Computed values

[HSEsol] tetragonal MnCo2In3 (space group P4/mmm) (remark: doubtful): unit cell volume (Z = 1) = 101.8 Å³, volume per atom = 16.97 Å³
[HSE06+D3(BJ)] monoclinic BaBiTe2F (space group C2/m): unit cell volume = 604.8 Å³, number of formula units Z = 4
[PET-OMAD-S (machine-learned potential)] monoclinic In2Ge2O7: cell volume V (22 atoms) = 286.4 Å³
[PBEsol] orthorhombic Y2Zn3 (space group Cmcm): unit cell volume = 412.4 Å³, number of formula units Z = 4
[PBEsol] monoclinic ordered Ta0.4Nb0.6N (space group C2/m): cell volume V (20 atoms) = 210.8 Å³, volume per atom = 10.54 Å³
[r2SCAN+U] YCuO3 (space group Pnma): unit cell volume = 215.8 Å³, number of atoms in the cell = 20
[r2SCAN+rVV10] monoclinic CsSc5Hf2Te12 (space group C2/m): volume of the unit cell (Z = 2) = 1399 Å³, volume per atom = 34.98 Å³
[HSE06] wurtzite-stannite Cu2HgSiS4: unit cell volume = 312.6 Å³, number of atoms in the cell = 16, volume per atom = 19.54 Å³
[LDA] Sn3Si2C3 (space group P3m1): volume of the unit cell = 127.0 Å³, number of formula units Z = 1, volume per atom = 15.87 Å³
[PBEsol] orthorhombic AgInSn (space group Ima2): volume of the unit cell = 267.6 Å³, number of formula units Z = 4
[r2SCAN] tetragonal ScPt5Te2 (space group I4/mmm): conventional cell volume (16 atoms) = 329.0 Å³
[PET-MAD-S 1.6 (machine-learned potential)] tetragonal GeBiInSe4 (space group I-4m2): cell volume V (Z = 2) = 371.8 Å³